Computed values

* HfTi2C3 [Immm], dilute Rh solute: r²SCAN heat of solution of Rh 1.75 eV, heat of solution of Rh at saturation 2.17 eV, change of volume by one atom of Rh -5.4 Å³